{"formula": "Ti3Co2Rh", "sg": "P4/mmm", "xc": "r2SCAN meta-GGA", "unscreened Drude plasma frequency ħω_p [eV]": 3.82, "lowest principal unscreened plasma frequency [eV]": 2.52, "energy of the lowest plasmon mode [eV]": 14.69, "solar absorptance αs (opaque) [%]": 47, "T_vis of a 10 nm film [%]": 22, "width of the photon-energy range with hyperbolic dispersion [eV]": 0.00}
{"formula": "Th2Cu3", "sg": "Cmcm", "xc": "r2SCAN meta-GGA", "heat of formation [eV per atom]": -0.2}
{"formula": "MgCdZn2Se4", "sg": "I-42m", "xc": "a fit to the RPA's screening (on r2SCAN's bands)", "range-separation parameter μ [Å⁻¹]": 1.19}
{"formula": "Ca2VMnO7", "sg": "Cm", "case": "neutral O monovacancy (v_O) (site 1 of 5), 33-atom cell", "xc": "HISS", "calculated largest eigenvalue gap in the neighborhood of the Fermi level [eV]": 3.580, "calculated HOMO-LUMO gap [eV]": 3.580, "M_tot per cell [Bohr magnetons]": 8, "largest local spin magnetic moment μ_spin [Bohr magnetons]": 2.515}
{"formula": "Y5Rh6In", "sg": "Immm", "xc": "r2SCAN meta-GGA", "Vzz(In) [×10²¹ V/m²]": -1.21, "EFG asymmetry (In)": 0.67, "In quadrupolar coupling constant CQ (absolute value) [MHz]": 22.6, "max. NQR freq. (In) [MHz]": 3.63}
{"formula": "Na2Be2F7", "sg": "C2/m", "xc": "r2SCAN meta-GGA", "average volume per atom [Å^3/atom]": 13}
{"formula": "BiCdS2Br", "sg": "C2/m", "case": "S antisite on the Br site (S_Br)", "xc": "HSE06 hybrid DFT", "transition level ε(3+/1−) measured from the VBM [eV]": 0.86, "transition level ε(3+/1−) measured down from the CBM [eV]": 1.72}
{"formula": "Ni2Pd3Cu3", "sg": "Immm", "xc": "r2SCAN + spin-orbit coupling", "μ_orb of Ni (spins ∥ a) [Bohr magnetons]": 0.069, "m_orb(Ni) for M ∥ b [Bohr magnetons]": 0.080}